Calculated properties

Formula & Space group & Method & Remark & Result \\
\hline
bcc Fe & - & r²SCAN & - & cell volume (2 atoms) 23.55 Å³ \\
V₄P₃N & P6₃/mmc & r²SCAN & - & cell volume (Z = 2) 192.2 Å³ \\
Cd5Se4Te & R3m & GGA-PBEsol & - & cell volume (hexagonal axes) 878.5 Å³; number of formula units Z 3; volume per atom 29.28 Å³ \\
CdAsI & Cmcm & rev-vdW-DF2 & - & cell volume 409.0 Å³; number of formula units Z 4 \\
WMoTe4 & Cm & rev-vdW-DF2 & - & cell volume 309.3 Å³; number of formula units Z 2 \\
Mn₂Fe₂Ni₃ & Imm2 & GGA-PBEsol & doubtful & cell volume (Z = 2) 144.7 Å³ \\
W₃ZnCd₂Al₆ & Fmmm & optB88-vdW & - & cell volume (48 atoms) 775.9 Å³; volume per atom 16.16 Å³ \\
CaRh₂Zn₂B & P4/mmm & HISS & - & cell volume 94.57 Å³; number of atoms in the cell 6; volume per atom 15.76 Å³ \\
PtGeTe₃ & R3m & r2SCAN+rVV10 & - & cell volume (hexagonal axes, Z = 3) 398.6 Å³; volume per atom 26.57 Å³ \\
HfZrNb₂N₄ & Pmm2 & PET-OMat-S (machine-learned potential) & - & cell volume 91.23 Å³; number of formula units Z 1; volume per atom 11.40 Å³ \\
TiTaCr & Imma & r²SCAN & - & cell volume (12 atoms) 182.9 Å³ \\
IrPt5Sn2 & I4mm & r²SCAN & - & cell volume 259.7 Å³; number of atoms in the cell 16 \\
Cu₆InO₈ & Fm3̄m & r2SCAN+U & - & cell volume (60 atoms) 771.6 Å³ \\
MgLaAgP2 & Cm & LDA & - & cell volume 211.1 Å³; number of atoms in the cell 10; volume per atom 21.11 Å³ \\
MnV₂O₆ & I4/mmm & r2SCAN+U & - & cell volume 1025 Å³; number of formula units Z 4 \\
VCoB₂ & I4̄m2 & PET-OMat-S (machine-learned potential) & - & cell volume (16 atoms) 135.5 Å³ \\
MnCoNi₆ & R3̄m & GGA-PBEsol & - & cell volume (hexagonal axes) 257.2 Å³; number of atoms in the cell 24 \\
Al₃PSb₂ & Imm2 & GGA-PBEsol & - & cell volume 312.1 Å³; number of atoms in the cell 12 \\
SiSn & Fm-3m & GGA-PBE & - & cell volume 180.7 Å³; number of formula units Z 4; volume per atom 22.58 Å³ \\
Sr₄Zr₄O₁₁ & Pm & r²SCAN & - & cell volume (Z = 1) 278.5 Å³ \\
Ta2Rh3Au & Pm & r2SCAN+D3(BJ)-ATM & - & cell volume 92.88 Å³; number of atoms in the cell 6 \\
MgSeO₃·6H₂O & R3 & r2SCAN+rVV10 & - & cell volume (hexagonal axes) 574.1 Å³; number of formula units Z 3 \\
CuAg & Pm3̄m & r²SCAN & - & cell volume 28.76 Å³; number of formula units Z 1; volume per atom 14.38 Å³ \\
LiLaCu₂P₂ & P3̄m1 & PET-MAD-S 1.6 (machine-learned potential) & - & cell volume (6 atoms) 96.90 Å³; volume per atom 16.15 Å³ \\
YAu₄Zn₆ & P6̄m2 & r²SCAN & - & cell volume 192.7 Å³; number of atoms in the cell 11 \\
NaLi₂Sb & Fm3̄m & MS2 & - & cell volume (Z = 4) 310.5 Å³ \\
Co₂Ni₅ & Immm & GGA-PBEsol & - & cell volume 145.1 Å³; number of atoms in the cell 14 \\
Cu₂ZnSnSeSTe₂ & Cm & GGA-PBEsol & - & cell volume 389.2 Å³; number of atoms in the cell 16 \\
Rb₂TiF₅ & Immm & r²SCAN & - & cell volume (Z = 2) 299.3 Å³ \\
In₂AsBi & I4̄2d & HISS & - & cell volume 517.2 Å³; number of atoms in the cell 16 \\
GeSnS3Se & P3m1 & PBE+D3(BJ) & - & cell volume (6 atoms) 129.3 Å³ \\
botallackite (Cu₂(OH)₃Cl) & - & r2SCAN+U+rVV10 & - & cell volume 191.9 Å³; number of atoms in the cell 18; volume per atom 10.66 Å³ \\